Calculated properties

r²SCAN+rVV10 gives a film of cubic DyH2 (110) on cubic FeS2 (100) a shortest distance across of 1.57 Å and an interface dipole of -2.64 eV.